At the PET-OMat-S (machine-learned potential) level, Ba4SnSiS8 (Pm) (remark: doubtful: the cell and its end members may not have kept one structure) shows a ΔH_mix relative to Ba2SiS4 (P21/m) and Ba2SnS4 (P21/m) of 7.329 meV per atom.